r2SCAN meta-GGA predicts that monoclinic Pt2InBi2 (P2_1/m) has a volume of 25.1 Å³/atom.